Computed values

Pt3CuAl6 (space group P3m1, trigonal) was studied in PBEsol, where its heat of formation equals -0.80 eV/atom.
Within AM05, Mg2STe (space group Pmc21) (remark: doubtful: it includes the strain energy of another functional's geometry) is found to have a heat of formation of -1.04 eV/atom.
V4Cr5Al (space group P4/mmm, tetragonal) was studied in r2SCAN, where its heat of formation equals -0.02 eV/atom.
SnF2 (space group C2/c) (no spin) was studied in r2SCAN+rVV10, where its heat of formation equals -2.44 eV/atom. Experimentally, SnF2 (monoclinic, C2/c) has a formation enthalpy of -649 kJ/mol.
TiWAl (space group P63/mmc, hexagonal) was studied in r2SCAN, where its heat of formation equals -0.24 eV/atom.
KRh6B3 (space group P-62m, hexagonal) was studied in r2SCAN, where its heat of formation equals -0.02 eV/atom.
Zr2CuGa3 (space group Fmmm, orthorhombic) was studied in r2SCAN, where its heat of formation equals -0.57 eV/atom.
Within r2SCAN+rVV10, Rb3I2Br (space group Immm, orthorhombic) is found to have a heat of formation of -1.79 eV/atom.
Within r2SCAN+D4+SOC, Sb4Te3 (space group R-3m) (remark: doubtful: it includes the strain energy of another functional's geometry) is found to have a heat of formation of -0.08 eV/atom.
Zn7S4Te3 (space group R3m, rhombohedral) was studied in HSE06 (remark: doubtful: it includes the strain energy of another functional's geometry), where its heat of formation equals -0.75 eV/atom.
Within r2SCAN+rVV10, GdSb2 (space group Cmce, orthorhombic) is found to have a heat of formation of -0.89 eV/atom.
Within r2SCAN, KBe4(BO3)3 (space group P2/c) is found to have a heat of formation of -2.78 eV/atom.
Within PBEsol, Nb3Be2Ge2 (space group Immm, orthorhombic) is found to have a heat of formation of -0.44 eV/atom.
CdI2-type vanadium(II) chloride was studied in revPBE+D3, where its heat of formation equals -1.21 eV/atom. When it is measured, the formation enthalpy is -110 kcal/mol (CdI2 type, 298 K).
HfCoGa (space group P-62m, hexagonal) was studied in r2SCAN, where its heat of formation equals -0.51 eV/atom.
Within r2SCAN, LaRhPdAu (space group Pmmm, orthorhombic) is found to have a heat of formation of -0.68 eV/atom.
Fe2CoNi9 (space group P4/mmm, tetragonal) was studied in MACE-MPA-0 (machine-learned potential), where its heat of formation equals -0.05 eV/atom.
Within HSE06, Ti2WCo3Al2Ge (space group Pm, monoclinic) (remark: doubtful: it includes the strain energy of another functional's geometry) is found to have a heat of formation of -0.09 eV/atom.
Within r2SCAN, K2BaMnV2O8 (space group P-3m1) is found to have a heat of formation of -2.70 eV/atom.
Within r2SCAN, MgHf2Ni2 (space group P4/mbm, tetragonal) is found to have a heat of formation of -0.37 eV/atom.
Sc6CS3 (space group P21/c, monoclinic) was studied in r2SCAN, where its heat of formation equals -1.37 eV/atom.
Ta3Mn3Ir3Al2Tl (space group Imm2, orthorhombic) was studied in rev-vdW-DF2 (remark: doubtful: it includes the strain energy of another functional's geometry), where its heat of formation equals -0.36 eV/atom.
Li2CdPbO4 (space group I-42m, tetragonal) was studied in r2SCAN, where its heat of formation equals -1.46 eV/atom.
In4Al3As4P3 (space group R3m, rhombohedral) was studied in PET-OMAD-S (machine-learned potential), where its heat of formation equals -0.29 eV/atom.
Within r2SCAN, Y3Mg3NiPt2 (space group P-62m, hexagonal) is found to have a heat of formation of -0.76 eV/atom.
Within r2SCAN, ZrRu6Si5 (space group Cmmm, orthorhombic) is found to have a heat of formation of -0.67 eV/atom.
Ta2Pt (space group I4/mmm, tetragonal) was studied in N12, where its heat of formation equals -0.38 eV/atom.
TiGeO4 (space group C2/m, monoclinic) was studied in WC (remark: doubtful: it includes the strain energy of another functional's geometry), where its heat of formation equals -2.38 eV/atom.
Within r2SCAN, Ca3RhAg2 (space group Cmmm, orthorhombic) is found to have a heat of formation of -0.30 eV/atom.
Within r2SCAN, BaPt4Ga (space group F-43m, cubic) is found to have a heat of formation of -0.51 eV/atom.
Within r2SCAN0, CaC2-type lutetium dicarbide (space group I4/mmm, tetragonal) is found to have a heat of formation of -0.27 eV/atom. In experiments on LuC2 (I4/mmm), the formation enthalpy is -117 kJ/mol (298 K).
Cs2Al2P2S (space group C2/m, monoclinic) was studied in LDA (remark: doubtful: it includes the strain energy of another functional's geometry), where its heat of formation equals -0.87 eV/atom.